| formula | space group | system | theory | remark | result | expt. |
|---|---|---|---|---|---|---|
| tetragonal NiAlCrO₄ | P4₁ | absolute temperature 600 K | r²SCAN+U | - | percentage ratio of third-order to harmonic forces under classical thermal sampling 20; percentage of the inverse lifetime of heat-carrying phonons due to four-phonon collisions 6; percentage of κ_lat carried by phonon coherences 20 | - |
| tetragonal ZnMnSnO₄ | P4₁22 | - | r²SCAN+U | - | modulus of the Mn atomic spin moment with SO coupling 4.18 μB | - |
| SrMg2Sb2 | P-3m1 | Sb vacancy, in the growth that favours it most | r²SCAN+rVV10 with HSE06 band edges | further charges may be stable | defect formation energy at the valence band maximum (q = +2) 0.77 eV; defect formation energy at the valence band maximum (q = +1) 0.85 eV; defect formation energy at the valence band maximum (q = 0) 2.32 eV | - |
| Ac2HfP2N6 | R-3m | - | DFT-r2SCAN | - | volume per atom 14.0 Å^3/atom | - |
| Sn5Se7 | C2/m | at 300 K | r²SCAN+rVV10 | - | lattice contribution to the thermal conductivity parallel to a 0.66 W/m-K; κ_L,b 1.8 W/m-K; lattice thermal conductivity along the c axis 0.49 W/m-K | - |
| tetragonal Zr₂Pt₂InSb | I-42d | - | DFT-r2SCAN | - | average partial charge on zirconium by Bader partitioning 1.75 e; average partial charge on platinum by Bader partitioning -1.83 e; average partial charge on indium by Bader partitioning 0.21 e; average partial charge on antimony by Bader partitioning -0.05 e | - |
| tetragonal Fe₂Rh | I4/mmm | - | DFT-r2SCAN | - | density 9.24 g/cm3; decomposition energy ΔE_d (compound minus competing phases) 3 meV per atom; atomization energy per atom 5.12 eV atom⁻¹; density of states at the Fermi energy 0.50 per eV per atom | - |
| tetragonal RhPt₄ | I4/m | - | DFT-r2SCAN | - | Rh 4d PDOS at E_F (states/eV/Rh atom) 1.39; Pt 5d PDOS at E_F (states/eV/Pt atom) 1.16 | - |
| cubic lanthanum oxide | - | - | DFT-HSE06 | - | theoretical minimum vertical gap between the valence and conduction bands 5.09 eV; theoretical band gap including spin-orbit coupling 4.91 eV | La2O3 (C-form, Ia-3): optical gap = 5.6 eV (film, onset of strong absorption, UV absorption edge) |
| Ga7AlAs8 | F-43m | O on As's site, site 16e at 0.38 0.38 0.38, in the growth that favours it most | r²SCAN with HSE06 band edges | - | defect formation energy at the valence band maximum (q = +1) 3.05 eV; defect formation energy at the valence band maximum (q = 0) 3.71 eV; defect formation energy at the valence band maximum (q = -1) 4.53 eV | - |
| amorphous Hf43Ta30Lu27 oxide | - | - | r²SCAN+rVV10 | a learned potential made the glass | density 8.99 g/cm3 | - |
| TiBi2 | Fddd | - | DFT-r2SCAN | - | bulk elastic modulus 79 GPa | - |
| tetragonal SrNi₄P₃ | P4/mmm | - | DFT-r2SCAN | - | CIELAB lightness L* 78; a* (CIELAB colour) 2; b* coordinate in CIELAB colour space 20; CIELAB chroma 21 | - |
| orthorhombic Ru₂NiAl₃ | Cmmm | - | rSCAN | - | D(E) averaged from about 0.2 eV below to about 0.2 eV above E_F 0.232 states/eV per atom | - |
| stibnite (antimony trisulfide) | - | - | CAM-B3LYP | - | theoretical band-gap energy 4.40 eV | band gap = 1.62 eV |
| Ca2ZnAsN | P21/m | - | r²SCAN + SOC | The undoped crystal's own electrons and holes change the coefficient by 10 μV/K or more up to 10¹⁸ per cm³ at 900 K, and the second set's often at heavier doping and lower temperature too. Those values hang on the gap, and on giving electrons and holes the same relaxation time. r2SCAN usually makes a gap too narrow. HSE06 gives these bands a gap of 1.45 eV | ratio of electrical conductivity to relaxation time along the highest-conductivity axis at 600 K without doping 0.0015 ×10¹⁸ per Ω m s; ratio of electrical conductivity to relaxation time along the highest-conductivity axis at 900 K without doping 0.073 ×10¹⁸ per Ω m s; electrical conductivity divided by relaxation time (undoped, second-best conducting axis, 600 K) 0.00024 ×10¹⁸ per Ω m s; electrical conductivity divided by relaxation time (undoped, second-best conducting axis, 900 K) 0.011 ×10¹⁸ per Ω m s; intrinsic conductivity per relaxation time σ/τ at 600 K along the least conductive axis 0.00019 ×10¹⁸ per Ω m s; intrinsic conductivity per relaxation time σ/τ at 900 K along the least conductive axis 0.0082 ×10¹⁸ per Ω m s | - |
| hexagonal CaAu₉Bi₂ | P6₃/mmc | - | DFT-r2SCAN | - | average interband ε₂ between 800 and 2500 nm 48 | - |
| monoclinic Ca₂Ge₃O₈ | C2/m | wavelength: 193, thickness: 2000, diameter: 80, bias: 5, gap: HSE06, bands: semilocal, electron mobility: 50 | a device simulation on DFT inputs | with an input set by hand | electron mobility in the photodiode 50.0 cm² V⁻¹ s⁻¹ | - |
| Ti2Pt2GeSi | P-4m2 | - | PBEsol+DMFT | - | theoretical band-gap energy 0.84 eV | - |
| trigonal RhPt₄Cu₇ | P-3m1 | - | r²SCAN + SOC | - | m_orb(Rh) for M ∥ c 0.020 μB | - |
| monoclinic Sc₄Pt₂Ga₅ | P2/m | - | DFT-r2SCAN | - | average partial charge on scandium by Bader partitioning 1.55 e; average partial charge on platinum by Bader partitioning -1.60 e; average partial charge on gallium by Bader partitioning -0.60 e | - |
| trigonal ordered Mg₀.₅Zn₀.₅PS₃ | P-31c | - | HSE06+D3 | - | E_f -0.72 eV atom⁻¹ | - |
| orthorhombic MnSnS₃ | Pnma | - | r²SCAN+rVV10 | - | density of states at the Fermi level with spin-orbit coupling 0.19 per eV per atom | - |
| tetragonal Zr₄Fe₄Si₇ | I4/mmm | - | DFT-r2SCAN | - | log-log slope of magnetic moment versus volume 2.84; bulk modulus under hydrostatic loading 157 GPa | - |
| triclinic Rb₄PbO₄ | P-1 | - | DFT-r2SCAN | - | C45 -2.2 GPa; C46 0.6 GPa; C56 -0.1 GPa | - |
| chalcopyrite copper gallium diselenide | - | Ru substitutional on Cu, sublattice concentration 1/10 | DFT-HSE06 | - | theoretical width of the largest electronic gap close to E_F 1.040 eV; theoretical HOMO-LUMO energy gap ΔE_HL 1.040 eV; net spin magnetic moment per cell 3 μB; largest atomic spin magnetic moment 2.068 μB | undoped CuGaSe2 (chalcopyrite, I-42d): band gap = 1.7 eV (direct) |
| Sn3O5Te | P21 | - | r²SCAN+rVV10 | - | E_f -1.61 eV atom⁻¹ | - |
| tetragonal GaAl₂N₃ | P4/nmm | -1.2% equibiaxial strain in (110) | PET-OMat-S+D3(BJ) (machine-learned potential) | - | volume per atom 8.5 Å^3/atom | - |
| monoclinic zirconia | P2₁/c | complex of a Si substitutional on Zr and an Y substitutional on Zr | PBE0 | the host may rearrange around Si_Zr–Y_Zr(+1) | ε(+1/0) − E_v 0.94 eV | - |
| BaAgInF6 | P312 | - | DFT-r2SCAN | - | n(Ag 4d) per atom summed over filled states 10; centroid of the occupied Ag 4d PDOS (E_VBM = 0) -0.59 eV; n(Ba 5p) per atom summed over filled states 5.9; centroid of the occupied Ba 5p PDOS (E_VBM = 0) -10.79 eV; n(In 5s) per atom summed over filled states 0.4; centroid of the occupied In 5s PDOS (E_VBM = 0) -6.05 eV | - |
| monoclinic LiBa₄NiW₂O₁₂ | C2/m | - | r²SCAN+U | the crystal is unstable | O₂ release energy -1.47 eV per molecule | - |
| YScPt2Ga4 | Amm2 | - | DFT-r2SCAN | - | density of states at the Fermi level with spin-orbit coupling 0.35 per eV per atom | - |